DFT results

r²SCAN run on La4MgTi3O12 (P-1) finished: unit cell volume = 246.4 Å³, number of atoms in the cell = 20, volume per atom = 12.32 Å³
optPBE-vdW run on Ge3S3Se2Te (P3m1) finished: unit cell volume = 210.0 Å³, number of atoms in the cell = 9, volume per atom = 23.33 Å³
r²SCAN run on CaB12H12 (C2/c) finished: unit cell volume (100 atoms) = 924.0 Å³, volume per atom = 9.240 Å³
MACE-MPA-0 (machine-learned potential) run on Mo6RhCu (Pm-3) finished: unit cell volume (8 atoms) = 121.8 Å³
r²SCAN run on layered perovskite Sr2MoO4 (I4/mmm) finished: unit cell volume (14 atoms) = 197.0 Å³, volume per atom = 14.07 Å³
r²SCAN run on LiSi2O3N (Pc) finished: unit cell volume = 156.4 Å³, number of formula units Z = 2
r2SCAN+rVV10 run on Ti2Ni (I4/mmm) finished: unit cell volume (Z = 2) = 85.89 Å³, volume per atom = 14.31 Å³
SevenNet-l3i5+D3(BJ) (machine-learned potential) run on C22H12N2O2S (P-1) (remark: doubtful: it relaxed to a cell whose proportions differ from the given one's by over 8%) finished: unit cell volume (Z = 2) = 717.2 Å³
r²SCAN run on W35C36 (Cm) finished: unit cell volume = 1497 Å³, number of formula units Z = 2
r²SCAN run on Mg3Ag2Au2 (C2/m) finished: unit cell volume = 247.9 Å³, number of atoms in the cell = 14
r²SCAN run on Rb2NaSbO4 (I-4) finished: unit cell volume = 314.4 Å³, number of formula units Z = 2
HSE run on K2CoF2Br2 (C2/m) finished: unit cell volume (Z = 2) = 326.8 Å³
MACE-MPA-0 (machine-learned potential) run on monoclinic LiMnO2 (remark: not the ground state) finished: unit cell volume = 78.62 Å³, number of atoms in the cell = 8, volume per atom = 9.828 Å³
GGA-PBEsol run on In6PAs5 (Cm) finished: unit cell volume (Z = 2) = 665.1 Å³, volume per atom = 27.71 Å³
r2SCAN+rVV10 run on Sr3Zn2Bi4 (C2/m) finished: unit cell volume = 563.8 Å³, number of formula units Z = 2
r²SCAN run on BAl3P3As (P3m1) finished: unit cell volume = 151.6 Å³, number of formula units Z = 1
r²SCAN run on Na2IrO4 (P2/c) finished: unit cell volume = 204.1 Å³, number of formula units Z = 2
HSE run on Nb2VAu2 (I4/mmm) finished: unit cell volume (Z = 2) = 166.4 Å³
r2SCAN+U+rVV10 run on LiFePO4 (P4/n) finished: unit cell volume = 192.6 Å³, number of atoms in the cell = 14
r2SCAN+rVV10 run on Au2SiS3 (C222) finished: unit cell volume (24 atoms) = 571.0 Å³
r2SCAN+SOC run on Ru5Ag3 (Amm2) finished: unit cell volume = 243.5 Å³, number of formula units Z = 2
PET-OMat-S (machine-learned potential) run on Ba2VSe3S (P2_1) finished: unit cell volume (14 atoms) = 433.4 Å³
r2SCAN+rVV10 run on Sc9NiPd2 (Immm) finished: unit cell volume (24 atoms) = 492.6 Å³
DFT-LDA run on KO3 (P21) finished: unit cell volume (8 atoms) = 109.0 Å³, volume per atom = 13.62 Å³